Simulation summary

Q: What does r²SCAN+rVV10 give for Ge3Te2I2 (R-3m)?
A: The total magnetic moment is 0.00 μB/formula unit.

Q: What does r2SCAN meta-GGA give for Cu5 Zr3 (P1, triclinic) (remark: the magnetic order is undecided)?
A: The total magnetic moment is 0.44 μB/formula unit.

Q: What does r2SCAN meta-GGA give for Ba2 Nb3 O9 Ti2 (P4/mmm, tetragonal)?
A: The total magnetic moment is 0.00 μB/formula unit.

Q: What does HSE06 hybrid DFT give for Co1 Cs1 O2 (Fd-3m, cubic)?
A: The total magnetic moment is 4.0 μB/formula unit.

Task: estimate the r2SCAN meta-GGA result for KLaFeCl6 (P312) (remark: another spin order may be lower).
Answer: total magnetic moment 4.00 μB/formula unit

Q: What does r2SCAN meta-GGA give for In1 Na1 O8 W2 (P2/c, monoclinic)?
A: The total magnetic moment is 0.00 μB/formula unit.

Task: estimate the DFT (PBEsol) result for C4 Cr4 Y1 (I4/m, tetragonal) (remark: doubtful).
Answer: total magnetic moment 0.29 μB/formula unit

Task: estimate the HSE06 hybrid DFT result for In2 S2 Se1 (I41md, tetragonal).
Answer: total magnetic moment 0.00 μB/formula unit

Task: estimate the r2SCAN meta-GGA result for Pd2 Sn2 Th1 Y1 (P3m1, trigonal).
Answer: total magnetic moment 0.00 μB/formula unit

Task: estimate the r²SCAN+U result for CaV2(P2O7)2 (P-1).
Answer: total magnetic moment 4.00 μB/formula unit

Q: What does r2SCAN meta-GGA give for AuBe5-type HfNi5?
A: The total magnetic moment is 1.47 μB/formula unit.

Task: estimate the HSEsol result for Ge8 O47 Se1 Ti16 (P1, triclinic).
Answer: total magnetic moment 0.00 μB/formula unit